[DFT (r2SCAN)] gittinsite (CaZrSi2O7) (remark: signs depend on the cell's orientation): piezoelectric matrix element e34 (stress-charge form) = -0.75 C m⁻², piezoelectric matrix element e36 (stress-charge form) = -0.06 C m⁻²
[r2SCAN+U+rVV10 and HSE06] molybdenum tetrafluoride (MoF4) in P1 (remark: signs depend on the cell's orientation): piezoelectric matrix element e11 (stress-charge form) = 0.03 C m⁻², piezoelectric matrix element e12 (stress-charge form) = 0.02 C m⁻², piezoelectric matrix element e13 (stress-charge form) = -0.03 C m⁻², piezoelectric matrix element e14 (stress-charge form) = 0.00 C m⁻², piezoelectric matrix element e15 (stress-charge form) = -0.05 C m⁻², piezoelectric matrix element e16 (stress-charge form) = -0.02 C m⁻²
[DFT (r2SCAN)] Ba2Ge5Si3O18 in P-6 (remark: signs depend on the cell's orientation): piezoelectric matrix element e11 (stress-charge form) = 0.06 C m⁻², piezoelectric matrix element e22 (stress-charge form) = 0.01 C m⁻²
[DFT (r2SCAN)] BaCa2In6O12 in P-6 (remark: signs depend on the cell's orientation): piezoelectric matrix element e11 (stress-charge form) = -0.06 C m⁻², piezoelectric matrix element e22 (stress-charge form) = 0.25 C m⁻²
[DFT (r2SCAN)] 57R-silicon carbide in R3m (remark: signs depend on the cell's orientation): piezoelectric matrix element e15 (stress-charge form) = 0.03 C m⁻², piezoelectric matrix element e22 (stress-charge form) = 0.00 C m⁻², piezoelectric matrix element e31 (stress-charge form) = 0.00 C m⁻², piezoelectric matrix element e33 (stress-charge form) = 0.03 C m⁻²
[DFT (r2SCAN)] Ba6Nb2O11 in P1 (remark: signs depend on the cell's orientation): piezoelectric matrix element e31 (stress-charge form) = -0.03 C m⁻², piezoelectric matrix element e32 (stress-charge form) = 0.03 C m⁻², piezoelectric matrix element e33 (stress-charge form) = -0.02 C m⁻², piezoelectric matrix element e34 (stress-charge form) = 0.06 C m⁻², piezoelectric matrix element e35 (stress-charge form) = -0.01 C m⁻², piezoelectric matrix element e36 (stress-charge form) = 0.01 C m⁻²
[DFT (r2SCAN)] MgAs4 in P41212 (remark: signs depend on the cell's orientation): piezoelectric matrix element e14 (stress-charge form) = -0.10 C m⁻²
[PBEsol+U] Ag3InF8 in P1 (remark: signs depend on the cell's orientation): piezoelectric matrix element e11 (stress-charge form) = 0.00 C m⁻², piezoelectric matrix element e12 (stress-charge form) = 0.03 C m⁻², piezoelectric matrix element e13 (stress-charge form) = 0.00 C m⁻², piezoelectric matrix element e14 (stress-charge form) = 0.02 C m⁻², piezoelectric matrix element e15 (stress-charge form) = 0.02 C m⁻², piezoelectric matrix element e16 (stress-charge form) = 0.01 C m⁻²
[DFT (r2SCAN)] Cu2Ga2Se3S in C2 (remark: signs depend on the cell's orientation): piezoelectric matrix element e34 (stress-charge form) = 0.02 C m⁻², piezoelectric matrix element e36 (stress-charge form) = 0.00 C m⁻²
[DFT (r2SCAN)] FeAsP in Pmn21 (remark: signs depend on the cell's orientation): piezoelectric matrix element e15 (stress-charge form) = -0.19 C m⁻², piezoelectric matrix element e24 (stress-charge form) = -0.02 C m⁻², piezoelectric matrix element e31 (stress-charge form) = -0.16 C m⁻², piezoelectric matrix element e32 (stress-charge form) = -0.11 C m⁻², piezoelectric matrix element e33 (stress-charge form) = -0.04 C m⁻²
[DFT (r2SCAN)] Zr3Ni3Sb4 in I-43d (remark: signs depend on the cell's orientation): piezoelectric matrix element e14 (stress-charge form) = -1.14 C m⁻²
[DFT (r2SCAN)] Be2Sn2AsP3 in C2 (remark: signs depend on the cell's orientation): piezoelectric matrix element e14 (stress-charge form) = -0.02 C m⁻², piezoelectric matrix element e16 (stress-charge form) = 0.04 C m⁻², piezoelectric matrix element e21 (stress-charge form) = 0.01 C m⁻², piezoelectric matrix element e22 (stress-charge form) = -0.03 C m⁻², piezoelectric matrix element e23 (stress-charge form) = -0.08 C m⁻², piezoelectric matrix element e25 (stress-charge form) = -0.03 C m⁻²